Simulation summary

r2SCAN+rVV10 run on cubic HfO2 in Fm-3m finished: volume of the unit cell = 126.7 Å³, number of atoms in the cell = 12
r2SCAN run on Ba₂CaRuSe₆ in No. 87 finished: volume of the unit cell = 553.3 Å³, number of formula units Z = 2, volume per atom = 27.66 Å³
LDA run on Ti₅TaSb₂ in No. 115 finished: volume of the unit cell = 134.4 Å³, number of formula units Z = 1
PBEsol run on CoPtPd₂ in No. 119 finished: volume of the unit cell (Z = 2) = 110.5 Å³, volume per atom = 13.81 Å³
r2SCAN run on Ni5AuSn6 in R-3 finished: volume of the unit cell (hexagonal axes, Z = 3) = 644.0 Å³
r2SCAN+D4 run on Nb₄C₃Cl₂ in No. 164 finished: volume of the unit cell (9 atoms) = 126.0 Å³
PBE run on Na2TiGeO5 in P4/nmm finished: volume of the unit cell = 236.3 Å³, number of atoms in the cell = 18
HSE06 run on Ag4W5O17 in P-1 finished: volume of the unit cell = 754.5 Å³, number of formula units Z = 2